{"formula": "tetragonal Ag1 Cl6 Pd1 Tl2", "sg": "I4/m", "xc": "r²SCAN+rVV10", "formation energy per atom [eV atom⁻¹]": -0.9}
{"formula": "La2BiN", "sg": "P4/nmm", "xc": "r²SCAN+rVV10", "average partial charge on lanthanum by Bader partitioning [e]": 1.68, "average partial charge on bismuth by Bader partitioning [e]": -1.61, "average partial charge on nitrogen by Bader partitioning [e]": -1.76}
{"formula": "K2Pb2O3", "sg": "I213", "case": "holes", "xc": "r²SCAN + SOC", "thermopower at 300 K for a doping level of 1e+18 cm⁻³ [uV/K]": 348, "thermopower at 300 K for a doping level of 1e+19 cm⁻³ [uV/K]": 165, "thermopower at 300 K for a doping level of 1e+20 cm⁻³ [uV/K]": 50}
{"formula": "orthorhombic Al2 Ga4 Sr1", "sg": "Immm", "xc": "r2SCAN meta-GGA", "D(E_F) [per eV per atom]": 0.29}
{"formula": "triclinic Al1 B23 Si5", "sg": "P1", "xc": "r²SCAN+rVV10", "shear modulus G [GPa]": 129, "elastic modulus [GPa]": 308}
{"formula": "monoclinic Ca2 Co1 O6 Te1", "sg": "P2₁/c", "case": "(010) surface plane, 8.4 Å film", "xc": "HSE06 hybrid DFT", "surface electron affinity [eV]": 4.8}
{"formula": "monoclinic As1 La6 Te5", "sg": "C2/m", "xc": "r²SCAN+rVV10", "closest La–As contact distance [Å]": 3.02, "closest La–Te contact distance [Å]": 3.21}
{"formula": "Y5Ag2Si2", "sg": "Cmce", "xc": "r2SCAN meta-GGA", "electric field gradient V_zz at Ag [×10²¹ V/m²]": -8.18, "asymmetry parameter η of the Ag EFG tensor": 0.16, "electric field gradient V_zz at Si [×10²¹ V/m²]": 2.58, "asymmetry parameter η of the Si EFG tensor": 0.49}
{"formula": "P6/mmm LaGa2(0001) on P63/mmc Mg(0001)", "xc": "r²SCAN+rVV10", "interface separation energy [J/m^2]": 1.74, "minimum interfacial distance [Å]": 2.75, "Φ(LaGa₂) − Φ(Mg) [eV]": 0.499}
{"formula": "monoclinic Li1 Na1 O3 Pt1", "sg": "P2₁/m", "xc": "r2SCAN meta-GGA", "energy above the convex hull [meV/atom]": 87, "cohesion energy [eV atom⁻¹]": 4.15, "theoretical density [g/cm^3]": 6.80, "formation energy E_f calculated with spin–orbit coupling (SOC) [eV atom⁻¹]": -1.359}
{"formula": "orthorhombic Ba4 Co1 O8 Ta1", "sg": "Cmmm", "xc": "HSE06 hybrid DFT", "calculated band-gap energy [eV]": 3.1}
{"formula": "hydrogen interstitial at the TiSi(001)/Si(111) interface", "case": "0.49×10¹⁴ per cm²", "xc": "r2SCAN meta-GGA", "remark": "the contact is strongly strained; an idealized interface; this method failed its lab check", "energy of segregation from the silicon interior to the interface [eV]": -1.47, "energy to transfer the dopant from the TiSi interior to the interface [eV]": -0.01}